Computed values

MACE-MPA-0 (machine-learned potential) gives GeCr2VSe6 [R3] a unit cell volume (hexagonal axes, 30 atoms) of 632.4 Å³ and a volume per atom of 21.08 Å³.
r2SCAN+SOC predicts that LaPd4In2 [I4/mmm] has a unit cell volume of 269.7 Å³ and a number of atoms in the cell of 14.
PBEsol gives TiMnIrRu [P4/nmm] a conventional cell volume of 110.6 Å³ and a number of atoms in the cell of 8.
RPBE predicts that Sn3GePb2 [Imm2] has a volume of the conventional unit cell of 454.6 Å³ and a number of formula units Z of 2.
vdW-DF2 predicts that ZrSe2 [R3m] has a unit cell volume (hexagonal axes) of 256.3 Å³, a number of formula units Z of 3 and a volume per atom of 28.47 Å³.
r2SCAN+U+rVV10 gives Ga2FeCl8 [C2/c] a unit cell volume of 1104 Å³ and a number of atoms in the cell of 44.
PBEsol gives InAlBaPo4 [P4_222] a volume of the conventional unit cell (14 atoms) of 521.6 Å³.
r2SCAN+rVV10 predicts that MgTbCsTe3 [Cmcm] has a volume of the unit cell of 891.8 Å³ and a number of formula units Z of 4.
PET-OMat-S (machine-learned potential) predicts that cubic MgO2 has a unit cell volume (Z = 4) of 117.7 Å³.
r2SCAN predicts that HfCd5MgO8 [Immm] has a cell volume V of 398.6 Å³, a number of atoms in the cell of 30 and a volume per atom of 13.29 Å³.
SevenNet-0 (machine-learned potential) gives Fe2Ga2Si [C2/m] a unit-cell volume of 134.3 Å³ and a number of atoms in the cell of 10.
r2SCAN+rVV10 predicts that Mo3As5 [C2/m] has a cell volume (Z = 4) of 573.8 Å³ and a volume per atom of 17.93 Å³.
HSE06 gives Sn2NbTiAs2 [P4mm] a unit cell volume of 117.4 Å³ and a number of formula units Z of 1.
r2SCAN predicts that Tl2Sb2TeSe3 [Cm] has a volume of the conventional unit cell of 483.8 Å³ and a number of formula units Z of 2.
MACE-MPA-0 (machine-learned potential) gives Fe2P-type Pt2Ge a volume of the conventional unit cell of 141.5 Å³ and a number of atoms in the cell of 9.
MACE-MPA-0 (machine-learned potential) predicts that Al2In3N2As3 [R3m] has a unit-cell volume (hexagonal axes, Z = 3) of 638.7 Å³.